Calculated properties

1. Sc<sub>5</sub>Ag<sub>4</sub>Zn (#123): HSE06 hybrid DFT formation energy -0.3 eV/atom
2. Zr<sub>2</sub>Ni<sub>3</sub>Ge<sub>4</sub> (#64): GGA-PBEsol density 8.29 g/cm³, energy above competing phases 12 meV/atom, states at Fermi level 0.47 per eV per atom